Compound; Space group; Functional; Magnitude of the Cr quadrupole coupling constant [MHz]; Cr NQR frequency ν_NQR (highest line) [MHz]
BiIn2CrO6; R3; r2SCAN+U; 0.359; 0.179